## Ge2SbAsTe5 (P3m1)
r2SCAN+D4 results
theoretical density: 6.30 g/cm^3

## ThCs2I3Cl3 (R3)
DFT-r2SCAN results
theoretical density: 4.00 g/cm^3
E_hull (compound itself excluded from the hull): 13 meV per atom
cohesive energy: 3.72 eV/atom

## SnSrS2 (Pm)
vdW-DF3-opt2 results
theoretical density: 4.29 g/cm^3
E_hull (compound itself excluded from the hull): 6 meV per atom

## Ti(HPO3)2 (P-3m1)
r2SCAN+rVV10 results
theoretical density: 2.77 g/cm^3
cohesive energy: 5.25 eV/atom